Simulation summary

r2SCAN predicts that tetragonal Au<sub>2</sub>ZnCl<sub>4</sub> (I-4, No. 82) has a unit cell volume (14 atoms) of 346.5 Å³.
Stillinger-Weber (force field) predicts that rhombohedral Cd<sub>2</sub>Hg<sub>3</sub>Te<sub>5</sub> (R3m, No. 160) has a cell volume V (hexagonal axes) of 1014 Å³ and a number of atoms in the cell of 30.
r2SCAN predicts that β-molybdenum disilicide (P6<sub>2</sub>22, No. 180) has a unit-cell volume of 119.9 Å³ and a number of atoms in the cell of 9.
r2SCAN-L predicts that Ti2WAl (Fm-3m) has a conventional cell volume (16 atoms) of 254.9 Å³ and a volume per atom of 15.93 Å³.
r2SCAN predicts that tetragonal Fe<sub>4</sub>Co (I4/m, No. 87) has a unit cell volume of 115.4 Å³ and a number of formula units Z of 2.
PBEsol gives Y2Mn3NiSi4 (P-4m2) a unit-cell volume (Z = 1) of 149.2 Å³.
PBE gives orthorhombic HfSi<sub>3</sub>O<sub>8</sub> (Pmm2, No. 25) a cell volume V (24 atoms) of 222.9 Å³.
PBE+D3(BJ) gives GaAl3As4 (Pm) a unit cell volume of 182.5 Å³ and a number of formula units Z of 1.
r2SCAN predicts that RbNaGe2I6 (R3) has a unit cell volume (hexagonal axes) of 1281 Å³ and a number of formula units Z of 3.
HISS gives orthorhombic NbV<sub>2</sub>Si<sub>6</sub> (C222, No. 21) a unit cell volume (18 atoms) of 232.4 Å³ and a volume per atom of 12.91 Å³.
MACE-MPA-0 (machine-learned potential) gives tetragonal Y<sub>4</sub>AuZn (P4/mmm, No. 123) a volume of the conventional unit cell (6 atoms) of 161.5 Å³.
MACE-MPA-0 (machine-learned potential) gives orthorhombic Hf<sub>2</sub>TiVSi<sub>4</sub> (Pmm2, No. 25) a unit cell volume (Z = 1) of 128.4 Å³.
PET-OMat-S (machine-learned potential) predicts that monoclinic YGaAl<sub>2</sub>N<sub>4</sub> (Cm, No. 8) has a volume of the unit cell (16 atoms) of 204.3 Å³.
PBE+D3(BJ) predicts that CaInNH2 (#187) has a unit-cell volume (Z = 1) of 96.92 Å³.
r2SCAN gives orthorhombic tridymite (silicon dioxide) (C222<sub>1</sub>, No. 20) a cell volume V (24 atoms) of 357.2 Å³.
PBEsol predicts that Sr2LaTaO6 (R-3) has a volume of the unit cell (hexagonal axes, 30 atoms) of 451.2 Å³ and a volume per atom of 15.04 Å³.
r2SCAN+rVV10 predicts that orthorhombic ScInTe<sub>3</sub> (Cmc2<sub>1</sub>, No. 36) has a cell volume V (20 atoms) of 660.2 Å³.
optB88-vdW gives GaAlPSb (Pmm2) a conventional cell volume of 101.2 Å³, a number of formula units Z of 1 and a volume per atom of 25.30 Å³.
PBE+D3(BJ) predicts that trigonal Tl<sub>2</sub>Al<sub>2</sub>SSe<sub>3</sub> (P3m1, No. 156) has a cell volume of 209.3 Å³, a number of atoms in the cell of 8 and a volume per atom of 26.16 Å³.
LDA gives orthorhombic AgCNS (Pnnm, No. 58) a volume of the unit cell (Z = 4) of 292.6 Å³.
r2SCAN gives rhombohedral CoPdPt<sub>2</sub>Se<sub>6</sub> (R-3, No. 148) a unit cell volume (hexagonal axes) of 610.8 Å³, a number of formula units Z of 3 and a volume per atom of 20.36 Å³.
PET-OMAD-S (machine-learned potential) predicts that monoclinic Pb<sub>2</sub>STe (Pm, No. 6) has a unit cell volume (4 atoms) of 123.9 Å³ and a volume per atom of 30.98 Å³.
MACE-MPA-0 (machine-learned potential) gives tetragonal Pt<sub>2</sub>CuAl<sub>6</sub> (I4/mmm, No. 139) a cell volume (18 atoms) of 305.5 Å³.
PBEsol predicts that inverse Heusler Mn<sub>2</sub>CuSi (remark: doubtful) has a volume of the conventional unit cell (Z = 4) of 182.0 Å³.
r2SCAN gives tetragonal NaIr<sub>2</sub>Si<sub>2</sub> (I4/mmm, No. 139) a unit cell volume of 162.4 Å³ and a number of formula units Z of 2.
LDA gives BaSrTi2O6 (P4/mmm) a volume of the conventional unit cell (10 atoms) of 119.0 Å³.
HSE06 gives orthorhombic K<sub>3</sub>CoO<sub>2</sub>(O<sub>2</sub>) (Pmmm, No. 47) a conventional cell volume (8 atoms) of 165.6 Å³.
PBE predicts that orthorhombic potassium sulphate (Cmc2<sub>1</sub>, No. 36) has a cell volume (28 atoms) of 502.0 Å³.
HSE06 gives Ag4Cu5Al3 (P3m1) a volume of the unit cell (Z = 1) of 175.0 Å³.
r2SCAN predicts that tetragonal Sc<sub>4</sub>SnSb<sub>2</sub>Se (I-42m, No. 121) has a volume of the unit cell (Z = 2) of 541.6 Å³.
PBEsol gives hexagonal LaBr3 (P63/m) a conventional cell volume (Z = 2) of 241.7 Å³.
r2SCAN+U gives orthorhombic CoSnF<sub>7</sub> (Cmcm, No. 63) a unit cell volume of 481.3 Å³ and a number of atoms in the cell of 36.